| crystal | space group | system | method | remark | result |
|---|---|---|---|---|---|
| orthorhombic S$_{2}$Ta | Fmm2, #42 | - | rVV10 | - | average DOS within approximately ±0.2 eV of the Fermi level 0.817 states/eV per atom; Fermi velocity averaged over the Fermi surface 2.477 10⁵ m/s |
| PtMo2Se2Te4 | P-6m2 | +2% biaxial strain in the (0001) plane, other dimensions held | HSE06 | - | average DOS within approximately ±0.2 eV of the Fermi level 0.235 states/eV per atom |
| tetragonal AgRuTi$_{4}$ | P4/mmm, #123 | - | r²SCAN+SOC | - | average DOS within approximately ±0.2 eV of the Fermi level 0.525 states/eV per atom |
| tetragonal LaSnZn | I4/mmm, #139 | in the MgLaSn lattice | AM05 | doubtful: the average over energy may be far from the value at the Fermi level itself, and can even change the other way | average DOS within approximately ±0.2 eV of the Fermi level 0.433 states/eV per atom |
| tetragonal CrPt$_{5}$ | P4/mmm, #123 | - | PBEsol | - | average DOS within approximately ±0.2 eV of the Fermi level 1.239 states/eV per atom; spin polarization near E$_{F}$ 4.36 %; isotropic shear modulus μ (Hill approximation) 99.11 GPa; E$_{VRH}$ 266.5 GPa; single-crystal elastic constant C11 505.3 GPa; single-crystal elastic constant C12 150.8 GPa |
| CaCu2C2 | Fddd | on the lattice of CaRu2C2 | HSE06 | - | average DOS within approximately ±0.2 eV of the Fermi level 0.426 states/eV per atom |
| Zr3RuRh2 | P-3m1 | (10-10) surface, 15.9 Å film | r2SCAN | - | average DOS within approximately ±0.2 eV of the Fermi level 0.730 states/eV per atom |
| orthorhombic Ca$_{3}$LaSe$_{4}$ | Cmmm, #65 | uniaxial [010] strain of -1.5% | vdW-DF-cx | - | average DOS within approximately ±0.2 eV of the Fermi level 0.279 states/eV per atom |
| cubic Ga$_{7}$Ti | Fm$\bar{3}$m, #225 | biaxial ε$_{∥}$ = -1%, (001) plane | PBEsol+SOC | - | average DOS within approximately ±0.2 eV of the Fermi level 0.523 states/eV per atom; total energy per atom referenced to zero strain 1.050 meV/atom; avg. in-plane stress (+ = tension) -0.903 GPa |
| orthorhombic N$_{2}$Ru | Pnnm, #58 | - | optB88-vdW | - | average DOS within approximately ±0.2 eV of the Fermi level 0.441 states/eV per atom |
| CoPtNiSi3 | R3m | - | r2SCAN | - | average DOS within approximately ±0.2 eV of the Fermi level 0.480 states/eV per atom |
| tetragonal Mo$_{5}$Ta$_{2}$Ti | I4/mmm, #139 | +1.6% axial strain along [110] at fixed cross-section | r2SCAN | - | average DOS within approximately ±0.2 eV of the Fermi level 0.791 states/eV per atom; total energy per atom referenced to zero strain 3.657 meV/atom; tension-positive uniaxial stress 4.931 GPa |
| tetragonal BMn$_{2}$ | I4/mcm, #140 | uniaxial [100] strain of -1.5% | SCAN | - | average DOS within approximately ±0.2 eV of the Fermi level 0.790 states/eV per atom |
| tetragonal LaPt$_{2}$ScZn | I$\bar{4}$m2, #119 | biaxial ε$_{∥}$ = +1.5%, (001) plane | rMS-RPBEl | - | average DOS within approximately ±0.2 eV of the Fermi level 0.707 states/eV per atom; total energy per atom referenced to zero strain 3.309 meV/atom; avg. in-plane stress (+ = tension) 1.790 GPa |
| orthorhombic BaGaZn | Imm2, #44 | - | BLYP | - | average DOS within approximately ±0.2 eV of the Fermi level 0.557 states/eV per atom |
| cubic AlMgZn | F$\bar{4}$3m, #216 | - | r2SCAN | - | average DOS within approximately ±0.2 eV of the Fermi level 0.333 states/eV per atom; Fermi velocity averaged over the Fermi surface 10.39 10⁵ m/s; Drude plasma energy ħω_p averaged over directions 7.330 eV; (ρλ)_avg over directions 10.35 10⁻¹⁶ Ω m² |
| tetragonal AlY$_{2}$ | I4/mcm, #140 | in the Y$_{2}$Ga lattice | LDA | - | average DOS within approximately ±0.2 eV of the Fermi level 1.544 states/eV per atom |
| Sr2N2Cl | C2/c | -1% biaxial strain in the (001) plane | HSE06 | - | average DOS within approximately ±0.2 eV of the Fermi level 0.124 states/eV per atom; total energy per atom referenced to zero strain 0.993 meV/atom; avg. in-plane stress (+ = tension) -0.965 GPa |
| (10$\bar{1}$1) hexagonal Co$_{6}$Si$_{6}$Ta surface | P6/mmm, #191 | 7.3 Å thick | PBEsol | - | average DOS within approximately ±0.2 eV of the Fermi level 0.717 states/eV per atom |
| TiNbGa6 | P4/mmm | - | r²SCAN+rVV10 | - | average DOS within approximately ±0.2 eV of the Fermi level 0.209 states/eV per atom |
| Ta8V | I4/mmm | - | PBEsol | - | average DOS within approximately ±0.2 eV of the Fermi level 1.368 states/eV per atom |
| (100) tetragonal Al$_{2}$CaCu$_{2}$ surface | P4/nmm, #129 | 6.2 Å thick | r2SCAN | doubtful | average DOS within approximately ±0.2 eV of the Fermi level 0.428 states/eV per atom |
| HfSbS4 | C2/m | sheet, 2 layers | r²SCAN+D3(BJ) | - | average DOS within approximately ±0.2 eV of the Fermi level 0.302 states/eV per atom |
| WC-type NbN | P-6m2 | +4.5% shear strain between [11-20] and [1-100] | LDA | - | average DOS within approximately ±0.2 eV of the Fermi level 0.112 states/eV per atom |
| monoclinic Al$_{2}$GaInN$_{3}$Sb | Pm, #6 | - | LDA | - | average DOS within approximately ±0.2 eV of the Fermi level 0.191 states/eV per atom |
| MgSc3Au2 | P4/mmm | (110) surface, 9.7 Å film | HISS | - | average DOS within approximately ±0.2 eV of the Fermi level 0.605 states/eV per atom |
| orthorhombic Cu$_{2}$HgTe$_{2}$ | Pmmn, #59 | - | SG4 | doubtful | average DOS within approximately ±0.2 eV of the Fermi level 0.365 states/eV per atom |
| trigonal LiSe$_{2}$Zr | P$\bar{3}$m1, #164 | - | r²SCAN-L | - | average DOS within approximately ±0.2 eV of the Fermi level 0.425 states/eV per atom; Fermi velocity averaged over the Fermi surface 4.912 10⁵ m/s |
| tetragonal MgNb$_{2}$Ni$_{3}$ | P4/mmm, #123 | - | WC | - | average DOS within approximately ±0.2 eV of the Fermi level 0.711 states/eV per atom |
| hexagonal Hf$_{3}$PtSb$_{2}$Zr$_{3}$ | P$\bar{6}$2m, #189 | biaxial ε$_{∥}$ = -1%, (11$\bar{2}$0) plane | rMS-RPBEl | - | average DOS within approximately ±0.2 eV of the Fermi level 0.578 states/eV per atom |
| tetragonal BaCrS$_{2}$ | P4/nmm, #129 | +3% equibiaxial strain in (001), other strain components zero | r2SCAN | - | average DOS within approximately ±0.2 eV of the Fermi level 0.164 states/eV per atom; spin polarization near E$_{F}$ 100 %; max. atomic spin moment m$_{s}$ 3.352 Bohr magnetons |
| (110) cubic AgIrSc$_{2}$ surface | Fm$\bar{3}$m, #225 | 6.9 Å thick | r2SCAN | - | average DOS within approximately ±0.2 eV of the Fermi level 0.798 states/eV per atom |